Computed values

C18H13BrO2S (P2_1) / r2SCAN+rVV10 / electron occupation of the 3p subshell per sulfur atom 3.7 / VBM-referenced center of mass of the occupied S 3p partial DOS -3.50 eV / electron occupation of the 4p subshell per bromine atom 5.0 / VBM-referenced center of mass of the occupied Br 4p partial DOS -2.91 eV
Mg3Pt5 (Cmmm) / DFT (r2SCAN) / electron occupation of the 5d subshell per platinum atom 9.2 / DOS-weighted average of E − EF over occupied Pt 5d states -3.07 eV
NaO8Pu3Rb4 (C2/m) / r2SCAN+U / electron occupation of the 2p subshell per oxygen atom 4.9 / VBM-referenced center of mass of the occupied O 2p partial DOS -3.76 eV
As4ScY3 (Cmmm) / DFT (r2SCAN) / electron occupation of the 4d subshell per yttrium atom 1.9 / electron occupation of the 3d subshell per scandium atom 1.7 / DOS-weighted average of E − EF over occupied Sc 3d states -2.23 eV / electron occupation of the 4s subshell per arsenic atom 1.5 / DOS-weighted average of E − EF over occupied As 4s states -10.43 eV / electron occupation of the 4p subshell per arsenic atom 4.0
CoPtRh4 (P4/mmm) / DFT (r2SCAN) / electron occupation of the 3d subshell per cobalt atom 7.6 / DOS-weighted average of E − EF over occupied Co 3d states -2.99 eV / electron occupation of the 4d subshell per rhodium atom 8.2 / DOS-weighted average of E − EF over occupied Rh 4d states -2.98 eV / electron occupation of the 5d subshell per platinum atom 8.8 / DOS-weighted average of E − EF over occupied Pt 5d states -3.95 eV
AgLa2S5Y (Cmc2_1) / DFT (r2SCAN) / electron occupation of the 4d subshell per silver atom 9.7 / VBM-referenced center of mass of the occupied Ag 4d partial DOS -3.84 eV / electron occupation of the 5d subshell per lanthanum atom 1.7 / electron occupation of the 4f subshell per lanthanum atom 0.2 / VBM-referenced center of mass of the occupied La 4f partial DOS -2.30 eV / electron occupation of the 4d subshell per yttrium atom 1.8
Ga2Te2Ti5 (Cmce) / DFT (r2SCAN) / electron occupation of the 3d subshell per titanium atom 3.0 / DOS-weighted average of E − EF over occupied Ti 3d states -1.64 eV / electron occupation of the 4s subshell per gallium atom 1.2 / DOS-weighted average of E − EF over occupied Ga 4s states -7.01 eV / electron occupation of the 4p subshell per gallium atom 2.6 / DOS-weighted average of E − EF over occupied Ga 4p states -2.69 eV
Y2Mg3Cu (R-3m) / DFT (r2SCAN) / electron occupation of the 4d subshell per yttrium atom 2.4 / DOS-weighted average of E − EF over occupied Y 4d states -1.29 eV / electron occupation of the 3d subshell per copper atom 9.8 / DOS-weighted average of E − EF over occupied Cu 3d states -2.74 eV